Calculated properties

Calculations on CoPd3Ni3 (R3m) with GGA-PBEsol yield a near-Fermi-level density of states (DOS, window half-width ≈ 0.2 eV) of 1.433 states/eV per atom, a spin polarisation of the electronic states near the Fermi level of -65.74 % and a maximum site-projected spin moment of 1.819 μB.
With GGA-PBEsol, we obtain for AgZr$_2$Hf (P4/mmm) (+2% biaxial strain in the (110) plane) a near-Fermi-level density of states (DOS, window half-width ≈ 0.2 eV) of 0.796 states/eV per atom, an average band velocity magnitude at E$_F$ of 2.695 10⁵ m/s, a strain-induced change in total energy of 5.915 meV/atom and a mean biaxial stress (tension positive) of 2.463 GPa.